DFT results

FeCrO3 (R-3) (element: Fe) was studied in PBEsol+U+V (U and V by linear response), where its largest magnetic moment on any atom calculated with PBEsol+U+V equals 3.86 Bohr magnetons.